| Formula | Symmetry | Theory | Result |
|---|---|---|---|
| SnBi3Sb6 | No. 166 | r2SCAN+rVV10 | conventional cell volume (hexagonal axes) 1966 Å³; number of formula units Z 6 |
| Gd2FeSbO7 | No. 74 | PBE+U | conventional cell volume 566.7 Å³; number of formula units Z 4 |
| B1 yttrium(III) nitride | - | r2SCAN | conventional cell volume (8 atoms) 117.4 Å³ |
| Hf5ScRu4Ni2 | No. 139 | HSE06 | conventional cell volume (Z = 2) 395.8 Å³ |
| Ba2LaCu2TaO8 | P4/mmm | HSE06 | conventional cell volume 190.3 Å³; number of formula units Z 1 |
| Cd3Hg2ZnTe6 | No. 156 | LDA | conventional cell volume (Z = 1) 387.7 Å³; volume per atom 32.31 Å³ |
| Y2Sc2InN5 | No. 139 | PBE | conventional cell volume (20 atoms) 264.0 Å³ |
| TiPtS2Se2 | No. 164 | vdW-DF-cx | conventional cell volume 118.9 Å³; number of formula units Z 1 |